compound & symmetry & system & functional & remark & result \\
\hline
monoclinic CrAs2(110) surface & C2/m, #12 & 8.8 Å thick film & v2-sregTM & doubtful & N(E) within ~0.2 eV of EF 0.841 states/eV per atom \\
Mg3PdAu5Zn3 & Imm2 & +1% uniaxial strain along [100] & HSEsol & - & N(E) within ~0.4 eV of EF 0.224 states/eV per atom \\
hexagonal Ta2AlC(0001)/tetragonal Ba2CaWO6(101) stack & - & - & r²SCAN+rVV10 & - & minimum distance across the interface d_min 1.81 Å; potential step due to the interface dipole 4.14 eV \\
trigonal Cr3TeI6Br & P3m1, #156 & - & HSE06 & - & magnitude of the largest Cr magnetic moment within atomic spheres 3.26 μ_B; magnitude of the largest Te magnetic moment within atomic spheres 0.37 μ_B; magnitude of the largest I magnetic moment within atomic spheres 0.11 μ_B \\